1. tetragonal Co2VTi (P4/mmm): DFT-r2SCAN ħω_p 3.62 eV, rms band velocity at the Fermi level 3.40 ×10⁵ m/s, ρ0λ product 13.9 ×10⁻¹⁶ Ω m², smallest intraband plasma frequency 3.55 eV, highest plasma frequency ωp in any direction 3.77 eV, product of bulk resistivity and mean free path (ρ0λ) along the optimal axis 12.5 ×10⁻¹⁶ Ω m²
2. tetragonal GaRuSc2 (P4/mmm): DFT-r2SCAN ħω_p 4.66 eV, rms band velocity at the Fermi level 5.71 ×10⁵ m/s, ρ0λ product 14.0 ×10⁻¹⁶ Ω m², smallest intraband plasma frequency 4.30 eV, highest plasma frequency ωp in any direction 4.82 eV, product of bulk resistivity and mean free path (ρ0λ) along the optimal axis 12.8 ×10⁻¹⁶ Ω m²
3. tetragonal SnGa3Ir4Y2 (P-4m2): DFT-r2SCAN ħω_p 4.25 eV, rms band velocity at the Fermi level 5.56 ×10⁵ m/s, ρ0λ product 15.7 ×10⁻¹⁶ Ω m², smallest intraband plasma frequency 3.44 eV, highest plasma frequency ωp in any direction 4.60 eV, product of bulk resistivity and mean free path (ρ0λ) along the optimal axis 12.9 ×10⁻¹⁶ Ω m²
4. tetragonal AgSe3 (I4/mmm): DFT-r2SCAN ħω_p 6.03 eV, rms band velocity at the Fermi level 11.9 ×10⁵ m/s, ρ0λ product 18.0 ×10⁻¹⁶ Ω m², smallest intraband plasma frequency 2.64 eV, highest plasma frequency ωp in any direction 7.14 eV, product of bulk resistivity and mean free path (ρ0λ) along the optimal axis 13.5 ×10⁻¹⁶ Ω m²
5. cubic CuCoZrSc (F-43m): DFT-r2SCAN ħω_p 4.41 eV, rms band velocity at the Fermi level 4.55 ×10⁵ m/s, ρ0λ product 12.0 ×10⁻¹⁶ Ω m², current spin polarization 37 %
6. rhombohedral Sc8As3Te4S (R-3m): DFT-r2SCAN ħω_p 3.02 eV, rms band velocity at the Fermi level 4.16 ×10⁵ m/s, ρ0λ product 24.1 ×10⁻¹⁶ Ω m², smallest intraband plasma frequency 2.06 eV, highest plasma frequency ωp in any direction 3.41 eV, product of bulk resistivity and mean free path (ρ0λ) along the optimal axis 19.4 ×10⁻¹⁶ Ω m²
7. monoclinic Bi3SnIn2 (P21/m): r²SCAN+rVV10 ħω_p 5.79 eV, rms band velocity at the Fermi level 8.98 ×10⁵ m/s, ρ0λ product 14.0 ×10⁻¹⁶ Ω m², smallest intraband plasma frequency 5.12 eV, highest plasma frequency ωp in any direction 6.26 eV, product of bulk resistivity and mean free path (ρ0λ) along the optimal axis 12.2 ×10⁻¹⁶ Ω m²
8. orthorhombic Au5Ag (Cmmm): DFT-r2SCAN ħω_p 8.24 eV, rms band velocity at the Fermi level 13.0 ×10⁵ m/s, ρ0λ product 9.72 ×10⁻¹⁶ Ω m², smallest intraband plasma frequency 8.14 eV, highest plasma frequency ωp in any direction 8.32 eV, product of bulk resistivity and mean free path (ρ0λ) along the optimal axis 9.48 ×10⁻¹⁶ Ω m²
9. tetragonal AgCu3 (P4/mmm): DFT-r2SCAN ħω_p 8.61 eV, rms band velocity at the Fermi level 11.5 ×10⁵ m/s, ρ0λ product 7.80 ×10⁻¹⁶ Ω m², smallest intraband plasma frequency 8.44 eV, highest plasma frequency ωp in any direction 8.69 eV, product of bulk resistivity and mean free path (ρ0λ) along the optimal axis 7.53 ×10⁻¹⁶ Ω m²
10. cubic PtAsSe (P213): DFT-r2SCAN ħω_p 3.98 eV, rms band velocity at the Fermi level 4.64 ×10⁵ m/s, ρ0λ product 15.4 ×10⁻¹⁶ Ω m²
11. orthorhombic Ni5Ta2 (Ibam): DFT-r2SCAN ħω_p 2.52 eV, rms band velocity at the Fermi level 1.77 ×10⁵ m/s, ρ0λ product 15.4 ×10⁻¹⁶ Ω m², smallest intraband plasma frequency 2.12 eV, highest plasma frequency ωp in any direction 2.92 eV, product of bulk resistivity and mean free path (ρ0λ) along the optimal axis 12.9 ×10⁻¹⁶ Ω m²
12. monoclinic PdNiHf2 (C2/m): DFT-r2SCAN ħω_p 3.08 eV, rms band velocity at the Fermi level 3.53 ×10⁵ m/s, ρ0λ product 19.4 ×10⁻¹⁶ Ω m², smallest intraband plasma frequency 2.31 eV, highest plasma frequency ωp in any direction 3.82 eV, product of bulk resistivity and mean free path (ρ0λ) along the optimal axis 12.7 ×10⁻¹⁶ Ω m²
13. orthorhombic InPt2Mg6 (Immm): DFT-r2SCAN ħω_p 4.25 eV, rms band velocity at the Fermi level 5.87 ×10⁵ m/s, ρ0λ product 17.4 ×10⁻¹⁶ Ω m², smallest intraband plasma frequency 4.08 eV, highest plasma frequency ωp in any direction 4.38 eV, product of bulk resistivity and mean free path (ρ0λ) along the optimal axis 16.9 ×10⁻¹⁶ Ω m²
14. Sn2PO4 (C2): r²SCAN+rVV10 ħω_p 3.91 eV, rms band velocity at the Fermi level 12.5 ×10⁵ m/s, ρ0λ product 40.2 ×10⁻¹⁶ Ω m², smallest intraband plasma frequency 0.35 eV, highest plasma frequency ωp in any direction 6.75 eV, product of bulk resistivity and mean free path (ρ0λ) along the optimal axis 13.5 ×10⁻¹⁶ Ω m²
15. tetragonal ZrMg4Y5 (P4/mmm): DFT-r2SCAN ħω_p 2.38 eV, rms band velocity at the Fermi level 2.83 ×10⁵ m/s, ρ0λ product 26.9 ×10⁻¹⁶ Ω m², smallest intraband plasma frequency 2.19 eV, highest plasma frequency ωp in any direction 2.47 eV, product of bulk resistivity and mean free path (ρ0λ) along the optimal axis 25.1 ×10⁻¹⁶ Ω m²
16. BaSrZn2Ge2 (P-3m1): DFT-r2SCAN ħω_p 1.73 eV, rms band velocity at the Fermi level 4.12 ×10⁵ m/s, ρ0λ product 76.7 ×10⁻¹⁶ Ω m², smallest intraband plasma frequency 0.90 eV, highest plasma frequency ωp in any direction 2.02 eV, product of bulk resistivity and mean free path (ρ0λ) along the optimal axis 59.4 ×10⁻¹⁶ Ω m²